We ran r²SCAN on orthorhombic SmPtAl [Pnma, no. 62] and found that its total e–ph coupling constant is 0.55, its Σλ_ν/λ for the three lowest phonon branches (ν = 1–3) is 29 %, its Tc (superconducting, no 4f moments) is 1.2 K, its anisotropic-gap critical temperature with the 4f electrons treated as non-magnetic is 1.3 K, its Tc (McMillan, no 4f moments) is 1.4 K and its Allen-Dynes superconducting critical temperature in the absence of 4f moments is 1.4 K.
We ran r²SCAN on TmPdIn [P-62m] and found that its total e–ph coupling constant is 0.62, its Σλ_ν/λ for the three lowest phonon branches (ν = 1–3) is 29 %, its Tc (superconducting, no 4f moments) is 1.8 K, its anisotropic-gap critical temperature with the 4f electrons treated as non-magnetic is 2.0 K, its Tc (McMillan, no 4f moments) is 1.9 K and its Allen-Dynes superconducting critical temperature in the absence of 4f moments is 2.0 K.
We ran PBEsol + SOC on Heusler LiNi₂Sn and found that its total e–ph coupling constant is 0.33, its Σλ_ν/λ for the three lowest phonon branches (ν = 1–3) is 69 %, its superconducting critical temperature Tc is 0.00 K, its anisotropic superconducting transition temperature is 0.00 K, its γ (with electron-phonon mass enhancement) is 7.2 mJ/(K² mol of formula units) and its density of states at the Fermi level for both spins is 0.58 per eV per atom.
When TiAl2 [I41/amd] is calculated with r²SCAN, the total e–ph coupling constant is 0.17, the Σλ_ν/λ for the three lowest phonon branches (ν = 1–3) is 13 %, the superconducting critical temperature Tc is 0.00 K, the anisotropic superconducting transition temperature is 0.00 K, the γ (with electron-phonon mass enhancement) is 2.6 mJ/(K² mol of formula units) and the density of states at the Fermi level for both spins is 0.31 per eV per atom.
When orthorhombic Y₃Sc₂Cu₃ [Immm, no. 71] is calculated with r²SCAN, the total e–ph coupling constant is 0.51, the Σλ_ν/λ for the three lowest phonon branches (ν = 1–3) is 20 %, the superconducting critical temperature Tc is 1.1 K, the anisotropic superconducting transition temperature is 1.3 K, the McMillan superconducting critical temperature is 1.3 K and the Allen–Dynes Tc is 1.3 K.
When ZrTiSbP [P63mc] is calculated with r²SCAN, the total e–ph coupling constant is 0.15, the Σλ_ν/λ for the three lowest phonon branches (ν = 1–3) is 14 %, the superconducting critical temperature Tc is 0.00 K, the anisotropic superconducting transition temperature is 0.00 K, the γ (with electron-phonon mass enhancement) is 3.2 mJ/(K² mol of formula units) and the density of states at the Fermi level for both spins is 0.29 per eV per atom.
When tetragonal Ti₂Si [I4/mcm, no. 140] is calculated with r²SCAN, the total e–ph coupling constant is 0.23, the Σλ_ν/λ for the three lowest phonon branches (ν = 1–3) is 23 %, the superconducting critical temperature Tc is 0.00 K, the anisotropic superconducting transition temperature is 0.00 K, the γ (with electron-phonon mass enhancement) is 3.7 mJ/(K² mol of formula units) and the density of states at the Fermi level for both spins is 0.42 per eV per atom.